Computed values

r²SCAN run on GeRuSe [Pmn21] (remark: signs depend on the cell's orientation) finished: second-harmonic coefficient (d33) = -356 pm/V, second-harmonic coefficient (d31) = -83.9 pm/V, second-harmonic coefficient (d32) = 14.6 pm/V
r²SCAN run on half-Heusler CoSnTa (remark: signs depend on the cell's orientation) finished: second-harmonic coefficient (d14) = 66.9 pm/V
r²SCAN run on Mg3ZnS4 [P-43m] (remark: signs depend on the cell's orientation) finished: second-harmonic coefficient (d14) = 2.33 pm/V
r²SCAN run on monoclinic As2O6TiZn [Cm] (remark: signs depend on the cell's orientation) finished: second-harmonic coefficient (d33) = 9.38 pm/V, second-harmonic coefficient (d12) = 5.84 pm/V, second-harmonic coefficient (d11) = -4.65 pm/V, second-harmonic coefficient (d31) = 1.43 pm/V, second-harmonic coefficient (d32) = -0.51 pm/V, second-harmonic coefficient (d13) = -0.01 pm/V
r²SCAN run on Rb2HgSnTe4 [I-42m] (remark: signs depend on the cell's orientation) finished: second-harmonic coefficient (d14) = -86.1 pm/V
r²SCAN run on Mg3Se2S [Cc] (remark: signs depend on the cell's orientation) finished: second-harmonic coefficient (d33) = -2.97 pm/V, second-harmonic coefficient (d11) = 2.06 pm/V, second-harmonic coefficient (d12) = -2.05 pm/V, second-harmonic coefficient (d32) = 1.47 pm/V, second-harmonic coefficient (d31) = 1.46 pm/V, second-harmonic coefficient (d13) = -0.01 pm/V
r²SCAN run on orthorhombic Ca2CdP2 [Cmc21] (remark: signs depend on the cell's orientation) finished: second-harmonic coefficient (d33) = -13.3 pm/V, second-harmonic coefficient (d32) = -9.17 pm/V, second-harmonic coefficient (d31) = 6.86 pm/V
r²SCAN run on lithium gallosilicate bromide sodalite (BrGa3Li4O12Si3) (remark: signs depend on the cell's orientation) finished: second-harmonic coefficient (d14) = 0.73 pm/V
r²SCAN run on hexagonal Ca4H14Mg3 [P-62m] (remark: signs depend on the cell's orientation) finished: second-harmonic coefficient (d11) = -0.67 pm/V
r²SCAN run on chalcopyrite magnesium germanium phosphide (remark: signs depend on the cell's orientation) finished: second-harmonic coefficient (d14) = 62.7 pm/V
r²SCAN run on KYSiS4 [P21] (remark: signs depend on the cell's orientation) finished: second-harmonic coefficient (d22) = 4.69 pm/V, second-harmonic coefficient (d23) = -1.68 pm/V, second-harmonic coefficient (d16) = -1.50 pm/V, second-harmonic coefficient (d14) = 0.48 pm/V
r²SCAN run on tetragonal ordered BaHf0.5Zr0.5N2 [P4mm] (remark: signs depend on the cell's orientation) finished: second-harmonic coefficient (d33) = 8.90 pm/V, second-harmonic coefficient (d31) = -4.56 pm/V
r²SCAN run on trigonal AgCaF6La [P3] (remark: signs depend on the cell's orientation) finished: second-harmonic coefficient (d11) = -0.53 pm/V, second-harmonic coefficient (d33) = -0.31 pm/V, second-harmonic coefficient (d22) = 0.29 pm/V, second-harmonic coefficient (d31) = 0.07 pm/V
r²SCAN run on orthorhombic B3Ba5ClO9 [C2221] (remark: signs depend on the cell's orientation) finished: second-harmonic coefficient (d14) = -0.58 pm/V
r²SCAN run on Sr3GeSe4 [Pmm2] (remark: signs depend on the cell's orientation) finished: second-harmonic coefficient (d31) = -130 pm/V, second-harmonic coefficient (d33) = -44.8 pm/V, second-harmonic coefficient (d32) = -6.60 pm/V
r²SCAN run on trigonal AlH6LiMg [P321] (remark: signs depend on the cell's orientation) finished: second-harmonic coefficient (d11) = 0.47 pm/V